First-principles data

formula  space group  theory  α²F-weighted log-average phonon energy from r2SCAN [meV]  intrinsic London penetration depth calculated with r²SCAN [nm]  clean-limit coherence length (r2SCAN) [nm]  relative width of the superconducting gap distribution on the Fermi surface (r2SCAN functional) [%]  λep⟨(ħω)²⟩ with the r²SCAN functional [meV²]
rock salt tin arsenide  Fm-3m  r2SCAN meta-GGA  13.6  28  827  27  115